Computed values

At the r²SCAN+rVV10 level, triclinic AgC6N5H4 (space group P-1, #2) shows a volume of the unit cell of 329.6 Å³ and a number of atoms in the cell of 32.